Sn5In4Mg (P4/mmm, #123) | r²SCAN | DOS at the Fermi level: 0.48 per eV per atom
FeB-type HfSi | r²SCAN | B_0: 160 GPa
AgCsSe (Cmcm, #63) | HSE06 | calculated band gap: 2.8 eV
V3Ca2O8 (C2/m, #12) | HSE06 | calculated smallest valence-to-conduction band separation at the same k-point: 2.70 eV
Sr3AlWN5 (P-1) | r²SCAN | calculated smallest valence-to-conduction band separation at the same k-point: 2.95 eV
AlSiTe3 (P-31m, #162) | r2SCAN+rVV10 | principal EFG component V_zz at the Al site: -0.119 ×10²¹ V/m² | aluminum electric field gradient (EFG) asymmetry parameter: 0.00 | Al NQCC (absolute value): 0.422 MHz | maximum aluminum nuclear quadrupole resonance (NQR) frequency: 0.126 MHz | principal EFG component V_zz at the Si site: -2.98 ×10²¹ V/m² | silicon electric field gradient (EFG) asymmetry parameter: 0.00
As2P (C2/m), electrons | HSE06 + SOC | peak thermoelectric power factor per relaxation time at 300 K: 15 ×10¹⁰ W/(m K² s) | peak thermoelectric power factor per relaxation time at 600 K: 43 ×10¹⁰ W/(m K² s) | peak thermoelectric power factor per relaxation time at 900 K: 75 ×10¹⁰ W/(m K² s)
In2CuGeO6 (P1, #1) | r2SCAN+U | largest sphere-integrated spin magnetisation: 0.72 μB
SnRuFeHf (F-43m, #216) | r²SCAN | B/G: 1.62 | P-wave velocity V_P: 5.18 km/s | shear wave velocity: 3.02 km/s | Debye-averaged speed of sound: 3.35 km/s | Debye temperature T_D: 397 K | glass limit of κ_lat: 0.99 W/(m K)
Ga2InRh (Cmcm, #63) | r²SCAN | principal EFG component V_zz at the Ga site: -4.79 ×10²¹ V/m² | gallium electric field gradient (EFG) asymmetry parameter: 0.65 | Ga NQCC (absolute value): 19.8 MHz | maximum gallium nuclear quadrupole resonance (NQR) frequency: 10.6 MHz
PtY2B10 (Pbam, #55) | r²SCAN | nearest-neighbour B–B distance: 1.64 Å | shortest Pt–B bond length: 2.21 Å | shortest Y–B bond length: 2.79 Å
B2 AgMg (Pm-3m, #221) | HSEsol | G (polycrystalline average): 32.1 GPa | Young's modulus (isotropic average): 83.6 GPa | isotropic Poisson's ratio: 0.302 | elastic stiffness constant C11: 88.9 GPa | elastic stiffness constant C12: 61.0 GPa | elastic stiffness constant C13: 61.0 GPa; vs measured: C11 = 84 GPa (B2, single crystal, 298 K), C12 = 56 GPa (B2, single crystal, 298 K)
Zr3NiS6 (R-3, #148) | r²SCAN | shear modulus G: 38.8 GPa | elastic modulus: 98.1 GPa | ν: 0.26 | ρ: 4.42 g/cm³ | bulk modulus −V(∂P/∂V): 68.0 GPa | universal elastic anisotropy (A_U): 1.1
La2Ru3Ge5 (Ibam), (010) surface | RPBE | RPBE adsorption energy of CO: -1.20 eV
ordered Sn0.75Ge0.25O2 (Immm, #71), nitrogen incorporated on the oxygen sublattice, site 4h at 0 0.2 0.5, in the growth that favours it most | r2SCAN with HSE06 band edges | ΔH_f (E_F = E_VBM + E_g/2): 2.63 eV
Co5B2P (I4/mcm, #140) | r2SCAN + SOC | magnetization due to electron spin: 0.93 T
P4/mmm BaNb7O9(001) on Pnma P2O5(100) | r2SCAN+rVV10 | shortest interfacial contact distance: 2.65 Å | interface dipole barrier: -4.12 eV
GeSe2 (Fdd2, #43) | r2SCAN+rVV10 | average electron effective mass: 1.60 m_0
V4Pd3CaO12 (R-3, #148) | HSE06 | calculated smallest valence-to-conduction band separation at the same k-point: 1.22 eV
Zn2CuSc (F-43m, #216) | r²SCAN | optical reflectivity R at 450 nm: 37 % | optical reflectivity R at 550 nm: 44 % | optical reflectivity R at 633 nm: 60 % | optical reflectivity R at 650 nm: 60 %
NiCoGe (Pnma, #62) | r²SCAN | Ni NQCC (absolute value): 7.68 MHz | maximum nickel nuclear quadrupole resonance (NQR) frequency: 4.28 MHz | principal EFG component V_zz at the Ge site: 7.94 ×10²¹ V/m² | germanium electric field gradient (EFG) asymmetry parameter: 0.11 | Ge NQCC (absolute value): 37.6 MHz | maximum germanium nuclear quadrupole resonance (NQR) frequency: 6.27 MHz
AuSeO4 (P-1, #2), at 300 K | r2SCAN+rVV10 | third-order force as a percentage of the second-order force for classical thermal displacements: 17
In4Au2Pd (R-3m, #166) | r2SCAN+rVV10 | ΔH_f: -0.3 eV per atom
(101)-oriented Hg2Sr surface (Imma, #74), outermost layer Sr, subsurface 2 Hg | r²SCAN | E_vac − E_F: 2.5 eV
BaZnBe2B2O6F2 (P-3, #147) | r²SCAN | Zn NQCC (absolute value): 7.14 MHz | maximum zinc nuclear quadrupole resonance (NQR) frequency: 2.14 MHz | principal EFG component V_zz at the Be site: 0.33 ×10²¹ V/m² | beryllium electric field gradient (EFG) asymmetry parameter: 0.00 | Be NQCC (absolute value): 0.418 MHz | maximum beryllium nuclear quadrupole resonance (NQR) frequency: 0.209 MHz
Y3GaSe2 (Immm) | r²SCAN | B_0: 72 GPa
Bi2Te3 (C2/m, #12), lead incorporated on the bismuth sublattice, site 4i at 0.23 0 0.69, in the growth that favours it most | r2SCAN+rVV10 with HSE06 band edges | ΔH_f (E_F = E_VBM + E_g/2): 1.12 eV
D0c AlPt3 | AM05 | D(E) averaged from about 0.4 eV below to about 0.4 eV above E_F: 0.516 states/eV per atom
AgPtRu (P4/nmm, #129) | r²SCAN | Bader volume averaged over Ru sites: 13.3 Å^3 | Bader volume averaged over Pt sites: 16.8 Å^3 | Bader volume averaged over Ag sites: 15.6 Å^3
SnIn3Rh2Ca2 (Cm, #8) | r²SCAN | resistivity–mean free path product along the worst axis: 24.6 ×10⁻¹⁶ Ω m²
NpBaK2Se4 (P2/m, #10) | r2SCAN+rVV10 | cell volume per atom: 32 Å^3/atom
AuSr2Ba5 (Cmc2_1, #36) | r²SCAN | shortest Sr–Au bond length: 3.40 Å | shortest Ba–Au bond length: 3.42 Å | nearest-neighbour Ba–Ba distance: 4.17 Å